According to PBEsol+U, on the crystal relaxed again in that, ilmenite NiTiO3 (space group R-3) (remark: the highest of several in any direction) has a longitudinal-optical (LO) phonon frequency at the Brillouin zone center of 760 1/cm.